PBEsol run on M'-type GdO4Ta finished: highest LO frequency of the IR-active modes = 810 1/cm
r2SCAN and r2SCAN+rVV10 run on BaGa2Se4 in I422 finished: highest LO frequency of the IR-active modes = 272 1/cm
r2SCAN run on AlC4LiN8Sr2 in C2/c finished: highest LO frequency of the IR-active modes = 2267 1/cm
r2SCAN and r2SCAN+rVV10 run on Tl3NbSe4 in I-43m finished: highest LO frequency of the IR-active modes = 322 1/cm
r2SCAN and r2SCAN+rVV10 run on Cu3NbTe3Se in R3m finished: highest LO frequency of the IR-active modes = 303 1/cm
r2SCAN and HSE06 run on F6MgPdZn in P-31c finished: highest LO frequency of the IR-active modes = 550 1/cm
r2SCAN and HSE06 run on Ca2MoO6Sn in P2_1/c finished: highest LO frequency of the IR-active modes = 741 1/cm
r2SCAN and r2SCAN+rVV10 run on hexagonal LaBr3 in P63/m finished: highest LO frequency of the IR-active modes = 189 1/cm
r2SCAN run on O16Sr2Zr7 in R-3 finished: highest LO frequency of the IR-active modes = 731 1/cm
r2SCAN+rVV10 and HSE06 run on AgSb2F12 in P-1 finished: highest LO frequency of the IR-active modes = 721 1/cm
r2SCAN and r2SCAN+rVV10 run on AgNbRb2S4 in Fddd finished: highest LO frequency of the IR-active modes = 444 1/cm
r2SCAN run on monoclinic KO8W2Y finished: highest LO frequency of the IR-active modes = 945 1/cm